[DFT-r2SCAN] SnAs2O7 [P21/c], 119Sn nuclear gamma resonance (NGR) spectrum: Sn Mössbauer shift δ (w.r.t. CaSnO3 or SnO2) = -0.14 mm/s, electric quadrupole splitting at the tin nucleus = -0.17 mm/s, principal component of the electric field gradient at the tin site = 2.05 ×10²¹ V/m², ηQ(Sn) = 0.31
[DFT-r2SCAN] Sn3Zn3Ba [R-3m], 119Sn nuclear gamma resonance (NGR) spectrum: Sn Mössbauer shift δ (w.r.t. CaSnO3 or SnO2) = 2.39 mm/s, electric quadrupole splitting at the tin nucleus = 1.47 mm/s, principal component of the electric field gradient at the tin site = -15.6 ×10²¹ V/m², ηQ(Sn) = 0.96
[r²SCAN+rVV10] SnCuBiSe3 [P21/m], 119Sn nuclear gamma resonance (NGR) spectrum: Sn Mössbauer shift δ (w.r.t. CaSnO3 or SnO2) = 3.72 mm/s, electric quadrupole splitting at the tin nucleus = -0.23 mm/s, principal component of the electric field gradient at the tin site = 2.76 ×10²¹ V/m², ηQ(Sn) = 0.11
[DFT-r2SCAN] lonsdaleite-type tin, 119Sn nuclear gamma resonance (NGR) spectrum: Sn Mössbauer shift δ (w.r.t. CaSnO3 or SnO2) = 1.98 mm/s, electric quadrupole splitting at the tin nucleus = -0.08 mm/s, principal component of the electric field gradient at the tin site = 0.92 ×10²¹ V/m², ηQ(Sn) = 0.00
[DFT-r2SCAN] Sn2Au2LaBa [P-3m1], 119Sn nuclear gamma resonance (NGR) spectrum: Sn Mössbauer shift δ (w.r.t. CaSnO3 or SnO2) = 1.88 mm/s, electric quadrupole splitting at the tin nucleus = -0.06 mm/s
[DFT-r2SCAN] Sn2Ag4La3 [C2/m], 119Sn nuclear gamma resonance (NGR) spectrum: Sn Mössbauer shift δ (w.r.t. CaSnO3 or SnO2) = 1.80 mm/s, electric quadrupole splitting at the tin nucleus = -0.12 mm/s, principal component of the electric field gradient at the tin site = 1.33 ×10²¹ V/m², ηQ(Sn) = 0.61
[DFT-r2SCAN] Y5InSn2 [I4/mcm], 119Sn Mössbauer spectrum: Sn Mössbauer shift δ (w.r.t. CaSnO3 or SnO2) = 1.82 mm/s, electric quadrupole splitting at the tin nucleus = -0.84 mm/s, principal component of the electric field gradient at the tin site = 9.43 ×10²¹ V/m², ηQ(Sn) = 0.69
[DFT-r2SCAN] SrPdSn2Ge [I4mm], 119Sn Mössbauer spectrum: Sn Mössbauer shift δ (w.r.t. CaSnO3 or SnO2) = 2.22 mm/s, electric quadrupole splitting at the tin nucleus = -1.46 mm/s, principal component of the electric field gradient at the tin site = 17.3 ×10²¹ V/m², ηQ(Sn) = 0.37
[DFT-r2SCAN] SnZnAgZr [Pmmm], 119Sn nuclear gamma resonance (NGR) spectrum: Sn Mössbauer shift δ (w.r.t. CaSnO3 or SnO2) = 1.85 mm/s, electric quadrupole splitting at the tin nucleus = -1.94 mm/s, principal component of the electric field gradient at the tin site = 23.4 ×10²¹ V/m², ηQ(Sn) = 0.15
[DFT-r2SCAN] SnCu2Y [P63/mmc], 119Sn nuclear gamma resonance (NGR) spectrum: Sn Mössbauer shift δ (w.r.t. CaSnO3 or SnO2) = 1.55 mm/s, electric quadrupole splitting at the tin nucleus = -0.21 mm/s, principal component of the electric field gradient at the tin site = 2.59 ×10²¹ V/m², ηQ(Sn) = 0.00
[r²SCAN+rVV10] Bi4SnLa2 [I4/mmm], 119Sn nuclear gamma resonance (NGR) spectrum: Sn Mössbauer shift δ (w.r.t. CaSnO3 or SnO2) = 2.60 mm/s, electric quadrupole splitting at the tin nucleus = -1.08 mm/s, principal component of the electric field gradient at the tin site = 13.0 ×10²¹ V/m², ηQ(Sn) = 0.00
[DFT-r2SCAN] Mg2Rh4GaSn [P4/mmm], 119Sn Mössbauer spectrum: Sn Mössbauer shift δ (w.r.t. CaSnO3 or SnO2) = 1.24 mm/s, electric quadrupole splitting at the tin nucleus = -0.06 mm/s, principal component of the electric field gradient at the tin site = 0.75 ×10²¹ V/m², ηQ(Sn) = 0.00